Calculated properties

crystal; space group; case; functional; remark; result
TiMo₂NbC₂; Pm; -; DFT-LDA; doubtful: it includes the strain energy of another functional's geometry; energy of formation -0.44 eV/atom
CoCu3Al4; P4/mmm; (100) surface, ending in Al (out of 4 Al) over CoCu3; r²SCAN; -; work function 4.29 eV
β-GaAlO₃; -; Cr atom occupying a Ga lattice site; r2SCAN with HSE06 band edges; -; "zero phonon line (hole capture at charge 0) 2.84 eV; relaxation energy (hole capture at charge 0) 1.26 eV; mean phonon energy (hole capture at charge 0) 76 meV; lower bound on the Huang Rhys factor (hole capture at charge 0) 16.6; classical barrier to nonradiative capture (hole capture at charge 0) 0.49 eV; emission peak if radiative (hole capture at charge 0) 1.58 eV"
TiCuAl₂; P4/mmm; -; PET-OMat-S (machine-learned potential); -; lowest optical phonon at the zone centre (negative if imaginary) 150.1 cm⁻¹
Fr₂KAm₂Si₄O₁₄; Cmmm; -; HSE; -; calculated gap of one spin 5.22 eV
SrFe₂(P₂O₇)₂; P1̄; -; r2SCAN+U and HSE06; -; static permittivity 10.5
Au2S; Pn-3m; -; r2SCAN+rVV10; -; energy of formation -0.03 eV/atom
ordered In₀.₇₅Al₀.₂₅Sb; P4̄3m; -; Boltzmann equation in r2SCAN+rVV10; -; "share of the lattice thermal conductivity that is tunnelling between modes at 300 K by the Boltzmann equation in r2SCAN 0.87 %; ratio of the best direction's lattice thermal conductivity to the worst's at 300 K by the Boltzmann equation in r2SCAN 1.00; lattice thermal conductivity in its worst direction at 300 K by the Boltzmann equation in r2SCAN 12.19 W/(m K); mean width of the phonons, as a share of their frequency, at 300 K by the Boltzmann equation in r2SCAN 0.75 %; mean lattice thermal conductivity in r2SCAN with dispersion forces at 300 K 12.2 W/(m K)"
Sr₂Pt₃AuZn₄; P4̄m2; -; r²SCAN; -; bulk modulus 92 GPa
MnAlCl6; C2; -; r2SCAN+U+rVV10; -; "energy above hull 11 meV/atom; density 2.69 g/cm³"
a-Si₈₉H₁₁ (mass density 2.263 g cm⁻³); -; -; r2SCAN+rVV10; "a learned potential made the glass; this method failed its lab check; its conductivities tend to be low"; "Allen-Feldman thermal conductivity at 300 K 0.701 W/(m K); thermal diffusivity at 300 K 0.412 mm²/s"
Co2NbSi2; I4/mmm; on the lattice of Co2HfSi2; PET-OMat-S (machine-learned potential); without LO-TO splitting; top optical phonon 509 cm-1
PuVF₆; C2/m; -; r2SCAN+U; -; volume 17.7 Å³/atom
C36 ThMg2; P63/mmc; -; r²SCAN; -; "plasma frequency 2.39 eV; rms Fermi velocity 2.67 ×10⁵ m/s; resistivity times mean free path 25.6 ×10⁻¹⁶ Ω m²; lowest plasma frequency 2.26 eV; highest plasma frequency 2.63 eV; resistivity times mean free path along best axis 21.5 ×10⁻¹⁶ Ω m²"
orthorhombic Pd₃B(001)/cubic La₂Hf₂O₇(110); -; -; r2SCAN+rVV10; -; "shortest distance across 1.35 Å; interface dipole 1.74 eV"
Ca2GeSe4; Ama2; -; r2SCAN+rVV10; -; "bulk over shear modulus 2.12; longitudinal sound speed 3.77 km/s; transverse sound speed 2.03 km/s; mean sound speed 2.26 km/s; Debye temperature 227 K; minimum lattice thermal conductivity 0.50 W/(m K)"
Ge₃SeS₂; P2₁/m; Ga atom occupying a Ge lattice site, site 2e at 0.34 0.25 0.83; r2SCAN+rVV10 with HSE06 band edges; -; "unpaired electrons (charge 0) 1; unpaired electrons (charge -1) 0.00"
Mg2VSb3; Cmc21; on the lattice of Mg2PSb3; GGA-PBEsol; -; "density of states within about 0.4 eV of the Fermi level 0.718 states/eV per atom; spin polarisation near the Fermi level 21.34 %; largest spin moment on one atom 1.592 μB"
Hf₂NbBi; P4/mmm; -; r²SCAN; -; "electrons per atom (filled shells, Hf 5d) 3.0; band centre from the Fermi level (filled shells, Hf 5d) -1.89 eV; electrons per atom (filled shells, Nb 4d) 4.4; band centre from the Fermi level (filled shells, Nb 4d) -1.48 eV; electrons per atom (filled shells, Bi 6s) 1.5; band centre from the Fermi level (filled shells, Bi 6s) -11.98 eV"
TiTa₂Pd; P4mm; -; r²SCAN; -; "mean Bader basin volume (Ti) 11.1 Å³; mean Bader basin volume (Ta) 17.8 Å³; mean Bader basin volume (Pd) 20.6 Å³"
CaMnOS; Pnma; -; r²SCAN; -; volume 18.1 Å³/atom
YScO₃; Imma; holes; HSE06 + SOC; -; "Seebeck coefficient at 300 K (doping 1e+18 per cm³) 527 μV/K; Seebeck coefficient at 300 K (doping 1e+19 per cm³) 331 μV/K; Seebeck coefficient at 300 K (doping 1e+20 per cm³) 152 μV/K; Seebeck coefficient at 300 K (doping 1e+21 per cm³) 48 μV/K"
SrMnSbF; P4/nmm; -; r²SCAN; -; distance to the next valence band of its spin 0.00 eV
KInAs; C2/m; -; r2SCAN+rVV10; -; "electron density of states mass 0.58 m_e; effective density of conduction states at 300 K 1.1e+19 per cm³; distance to the next conduction band 0.69 eV; hole mass 0.79 m_e; hole density of states mass 1.4 m_e; effective density of valence states at 300 K 4.1e+19 per cm³"